Calculated properties

HfZr3Co2 (Fmm2) by r2SCAN+SOC => Co orbital moment for magnetization along the c axis 0.038 μB
Al₅Mn₂Ta (I4/mmm) by r2SCAN+SOC => Ta orbital moment for magnetization along the c axis -0.016 μB
AlWFe₂ (Fm-3m) by r2SCAN+SOC => Fe orbital moment for magnetization along the c axis 0.073 μB, orbital moment μ_L of Fe for spins parallel to the a axis 0.062 μB
CrInO₄ (Cmcm) by r2SCAN+SOC => orbital magnetic moment of chromium with spins along the b axis -0.003 μB, orbital moment μ_L of Cr for spins parallel to the a axis -0.018 μB
Cr3Co2N (P4132) by r2SCAN+SOC => orbital magnetic moment of cobalt with spins along the b axis 0.069 μB, orbital moment μ_L of Co for spins parallel to the a axis 0.068 μB
Mn7AuN2 (P4/mmm) by r2SCAN+SOC => Au orbital moment for magnetization along the c axis 0.071 μB, N orbital moment for magnetization along the c axis -0.002 μB, orbital moment μ_L of Au for spins parallel to the a axis 0.071 μB, orbital moment μ_L of N for spins parallel to the a axis -0.002 μB
Pd₃IrNi₄ (I4/mmm) by r2SCAN+SOC => Ni orbital moment for magnetization along the c axis 0.077 μB, orbital moment μ_L of Ni for spins parallel to the a axis 0.065 μB
Ga₂Ir₂Co₂FeTi (P-4m2) by r2SCAN+SOC => orbital moment μ_L of Ir for spins parallel to the a axis 0.010 μB
C14 ScFe2 (P63/mmc) by r2SCAN+SOC => Sc orbital moment for magnetization along the c axis -0.003 μB, orbital moment μ_L of Sc for spins parallel to the a axis -0.003 μB
Rh₂MnCr (P4/mmm) by r2SCAN+SOC => orbital moment μ_L of Rh for spins parallel to the a axis 0.005 μB
PdRhNi (I4mm) by r2SCAN+SOC => Ni orbital moment for magnetization along the c axis 0.072 μB, orbital moment μ_L of Ni for spins parallel to the a axis 0.061 μB
Mn3ZnC (Pm-3m) by r2SCAN+SOC => orbital moment μ_L of Zn for spins parallel to the a axis -0.003 μB
Ga₃FeHf₂ (P6₃/mmc) by r2SCAN+SOC => Fe orbital moment for magnetization along the c axis 0.085 μB
Cr₄MgCu₂S₈ (R-3m) by r2SCAN+SOC => Cu orbital moment for magnetization along the c axis 0.004 μB
AlMn₃Zr₂ (P6₃/mmc) by r2SCAN+SOC => Zr orbital moment for magnetization along the c axis -0.004 μB
ZrV2Mn3 (P4/mmm) by r2SCAN+SOC => V orbital moment for magnetization along the c axis -0.022 μB, orbital moment μ_L of V for spins parallel to the a axis -0.023 μB
ordered Hf₀.₅Zr₀.₅Fe₂ (F-43m) by r2SCAN+SOC => orbital moment μ_L of Hf for spins parallel to the a axis -0.030 μB, orbital moment μ_L of Zr for spins parallel to the a axis -0.020 μB, orbital moment μ_L of Fe for spins parallel to the a axis 0.042 μB
FeTi₅Sb₃ (P6₃/mcm) by r2SCAN+SOC => Fe orbital moment for magnetization along the c axis 0.047 μB
Al₂Rh₂NiCrTi₂ (P-4m2) by r2SCAN+SOC => Ti orbital moment for magnetization along the c axis -0.003 μB, Ni orbital moment for magnetization along the c axis 0.029 μB, orbital moment μ_L of Ti for spins parallel to the a axis -0.002 μB, orbital moment μ_L of Ni for spins parallel to the a axis 0.028 μB
Ga₂VHf₃N₂ (P3m1) by r2SCAN+SOC => V orbital moment for magnetization along the c axis -0.017 μB, orbital moment μ_L of V for spins parallel to the a axis -0.019 μB
Al₂Ir₂NiFeV₂ (P-4m2) by r2SCAN+SOC => V orbital moment for magnetization along the c axis 0.003 μB, orbital moment μ_L of V for spins parallel to the a axis -0.004 μB
Ga₂Fe₂LaC (P4/mmm) by r2SCAN+SOC => Fe orbital moment for magnetization along the c axis 0.029 μB, C orbital moment for magnetization along the c axis -0.004 μB, orbital moment μ_L of Fe for spins parallel to the a axis 0.057 μB, orbital moment μ_L of Ga for spins parallel to the a axis 0.000 μB, orbital moment μ_L of C for spins parallel to the a axis 0.000 μB
Ga₂Pt₉V (P4/mmm) by r2SCAN+SOC => V orbital moment for magnetization along the c axis 0.060 μB, orbital moment μ_L of V for spins parallel to the a axis 0.052 μB
InCo₂CrC (P4/mmm) by r2SCAN+SOC => Co orbital moment for magnetization along the c axis 0.027 μB, C orbital moment for magnetization along the c axis -0.003 μB, orbital moment μ_L of Co for spins parallel to the a axis 0.051 μB, orbital moment μ_L of C for spins parallel to the a axis 0.001 μB
Co₂LaSbN (Cmcm) by r2SCAN+SOC => orbital magnetic moment of cobalt with spins along the b axis 0.059 μB, orbital magnetic moment of nitrogen with spins along the b axis -0.004 μB, Co orbital moment for magnetization along the c axis 0.067 μB, N orbital moment for magnetization along the c axis 0.002 μB
Pt₂IrNi (R3m) by r2SCAN+SOC => Ir orbital moment for magnetization along the c axis -0.019 μB, orbital moment μ_L of Ir for spins parallel to the a axis -0.018 μB
Fe6NiRh (Cmmm) by r2SCAN+SOC => orbital moment μ_L of Ni for spins parallel to the a axis 0.067 μB, Ni orbital moment for magnetization along the c axis 0.060 μB
MnTi (Pm-3m) by r2SCAN+SOC => Ti orbital moment for magnetization along the c axis -0.008 μB, orbital moment μ_L of Ti for spins parallel to the a axis -0.008 μB
ZnPtNi₂ (P4/mmm) by r2SCAN+SOC => Pt orbital moment for magnetization along the c axis 0.042 μB
CoFe₇ (P2/m) by r2SCAN+SOC => orbital moment μ_L of Co for spins parallel to [1 0 0.09] 0.065 μB, Co orbital moment for magnetization along the c axis 0.069 μB
VMnLiF₆ (P4₂nm) by r2SCAN+SOC => V orbital moment for magnetization along the c axis -0.038 μB, orbital moment μ_L of V for spins parallel to the a axis -0.032 μB
ZnCo₂MnC (P4/mmm) by r2SCAN+SOC => Co orbital moment for magnetization along the c axis 0.038 μB, orbital moment μ_L of Co for spins parallel to the a axis 0.064 μB